First-principles data

We ran DFT-r2SCAN on GePdY$_2$ (P2$_1$/m) and found that its theoretical density is 6.44 g cm⁻³, its energy above the lowest-energy combination of other phases is 8 meV atom⁻¹, its crystal binding energy relative to isolated atoms is 5.03 eV/atom and its electronic density of states at the Fermi level N(E$_F$) is 0.17 per eV per atom.
When free holes in ordered CdTe$_{0.75}$Se$_{0.25}$ (R3m) is calculated with r2SCAN + SOC (remark: The undoped crystal's own electrons and holes change the coefficient by 10 μV/K or more up to 10¹⁹ per cm³ at 900 K, and the second set's often at heavier doping and lower temperature too. Those values hang on the gap, and on giving electrons and holes the same relaxation time. r2SCAN usually makes a gap too narrow. HSE06 gives these bands a gap of 0.91 eV), the thermopower at 900 K for a doping level of 1e+18 cm⁻³ is 88 μV K⁻¹, the thermopower at 900 K for a doping level of 1e+19 cm⁻³ is 364 μV K⁻¹, the thermopower at 900 K for a doping level of 1e+20 cm⁻³ is 203 μV K⁻¹ and the thermopower at 900 K for a doping level of 1e+21 cm⁻³ is 93 μV K⁻¹.
We ran r2SCAN+rVV10 with HSE06 band edges on P vacancy in LiTlHPO3 (C2) and found that its (1+/0) defect level above the top of the valence band is 0.87 eV, its donor ionization energy (1+/0) is 4.26 eV, its acceptor ionization energy (0/1-) is 2.07 eV, its (0/1-) defect level below the bottom of the conduction band is 3.07 eV, its (2-/3-) defect level above the top of the valence band is 3.42 eV and its (2-/3-) defect level below the bottom of the conduction band is 1.72 eV.
When the (100) surface of Ag$_5$Cu$_2$I$_8$ (P$\bar{4}$2m) (slab: large) is calculated with RPBE (remark: relaxed again to a volume 12% larger than its try's), the DFT-RPBE CO adsorption energy is -0.58 eV.